ZrSe3 (zirconium triselenide) (#63) by r²SCAN+rVV10 => me*[100] 0.14 m0, electron effective mass along [010] 2.0 m0, c-axis electron effective mass 4.0 m0
MgNb2B6 (#191) by r2SCAN meta-GGA => energy below which phonons contribute half of the electrical resistivity at 77 K 24 meV
LaCoNiIr3(11-22) surface (#187) by r2SCAN meta-GGA => electron work function 4.19 eV
ScZr3N (#221) by r2SCAN meta-GGA => DOS at EF 0.89 per eV per atom
Ag16AuSn7Te8S16 (#8) by r²SCAN+rVV10 => volume 26.3 Å^3/atom
Cs2VCl4F2 (C2/m) by r²SCAN+U+rVV10 shifted to the HSE06 gap => refractive index at 589 nm for light polarized at 49° to a 1.72, refractive index n along [010] at λ = 589 nm 1.84, RI at 589 nm (39° from the c axis) 1.85
Ba2LaFe3O9 (#123), double counting: following, kelvin: 600 by PBEsol+DMFT at 600 K, paramagnetic => calculated paramagnetic-phase band gap from dynamical mean-field theory 0.0 eV, largest screened local moment along one axis from paramagnetic DMFT 4.28 Bohr magnetons, maximum instantaneous local moment along a single axis (DMFT) 4.36 Bohr magnetons
Sr2NbVO6 (#87) by r²SCAN+U shifted to the HSE06 gap => ordinary index no at 589 nm (E ⊥ c) 2.32, refractive index along the c axis at 589 nm 2.35
TaWMo2S8 (#156), same cell size and shape as TaWV2S8 by r²SCAN+D3(BJ) => lowest optical phonon frequency at Γ (imaginary shown as negative) 19.49 1/cm
CsKCeF6 (#163) by r2SCAN meta-GGA => cesium 5p occupation number per atom 6.0, Cs 5p-band center vs. VBM (occupied states) -3.94 eV, potassium 3p occupation number per atom 6.0, K 3p-band center vs. VBM (occupied states) -9.11 eV, cerium 5d occupation number per atom 1.2, Ce 5d-band center vs. VBM (occupied states) -1.51 eV
SrIn3 (#194), treated as non-magnetic by r2SCAN meta-GGA => volume 28.9 Å^3/atom
Li2AgGe(10-14) surface (#166), terminated by 2 Li over AgGe by r2SCAN meta-GGA => average surface stress (fxx + fyy)/2 (positive in tension) 0.4 N/m